Hf5Co2Bi2 (space group Cmce); r²SCAN; E_hull 50 meV per atom; cohesive energy (E_coh) 5.39 eV/atom; electronic DOS g(EF) 0.65 per eV per atom; Sommerfeld constant without mass enhancement 13.86 mJ/(mol K²); mass density 12.44 g/cm³; formation energy with SOC -0.287 eV/atom
YbBr2 (ytterbium(II) bromide) (space group Pbca); r2SCAN+rVV10; constant-volume heat capacity at 50 K 42.0 J/(mol K); constant-volume heat capacity at 100 K 63.0 J/(mol K); constant-volume heat capacity at 200 K 71.4 J/(mol K); constant-volume heat capacity at 298 K 73.2 J/(mol K); constant-volume heat capacity at 600 K 74.4 J/(mol K); constant-volume heat capacity at 1000 K 74.7 J/(mol K)
VO2F (vanadium dioxyfluoride) (space group Pnma); r2SCAN+rVV10; vibrational contribution to the entropy at 50 K 5.6 J/(mol K); vibrational contribution to the entropy at 100 K 20.4 J/(mol K); vibrational contribution to the entropy at 200 K 51.6 J/(mol K); vibrational contribution to the entropy at 298 K 78.0 J/(mol K); vibrational contribution to the entropy at 600 K 135.2 J/(mol K); vibrational contribution to the entropy at 1000 K 182.8 J/(mol K)
Cu5Pd5Y2 (space group Pmmm); r²SCAN; E_hull 84 meV per atom; cohesive energy (E_coh) 4.47 eV/atom; electronic DOS g(EF) 0.34 per eV per atom; Sommerfeld constant without mass enhancement 9.6 mJ/(mol K²); mass density 8.81 g/cm³